DFT results

According to scattering in proportion to the density of states in r²SCAN with spin-orbit coupling, BaPdTe [P-6m2] has a Seebeck coefficient without doping at 600 K, with scattering in proportion to the density of states of -8 μV/K, a Seebeck coefficient with 10²⁰ electrons per cm³ at 600 K, with scattering in proportion to the density of states of -3 μV/K and a Seebeck coefficient with 10²⁰ holes per cm³ at 600 K, with scattering in proportion to the density of states of 33 μV/K.